Computed values

- ordered CoPtGe0.5Si0.5 (space group P4mm): r2SCAN real part of the dielectric function at 633 nm 7.8, imaginary dielectric function ε2(633 nm) 19
- La6RhIr2Au (space group R3): r2SCAN real part of the dielectric function at 633 nm 0.40, imaginary dielectric function ε2(633 nm) 13
- Pd6Cu5Si (space group Cmmm): r2SCAN real part of the dielectric function at 633 nm -9.5, imaginary dielectric function ε2(633 nm) 18
- ScGaGe (space group Cmmm): r2SCAN real part of the dielectric function at 633 nm -6.9, imaginary dielectric function ε2(633 nm) 23
- HfZr2C2 (space group C2/c): r2SCAN real part of the dielectric function at 633 nm 3.4, imaginary dielectric function ε2(633 nm) 17
- Sr2IrIn (space group Amm2): r2SCAN real part of the dielectric function at 633 nm -1.3, imaginary dielectric function ε2(633 nm) 12
- La4GePSe2 (space group P2/m): r²SCAN+rVV10 real part of the dielectric function at 633 nm 5.2, imaginary dielectric function ε2(633 nm) 5.8
- ErZn2 (space group Imma): r2SCAN real part of the dielectric function at 633 nm -7.4, imaginary dielectric function ε2(633 nm) 13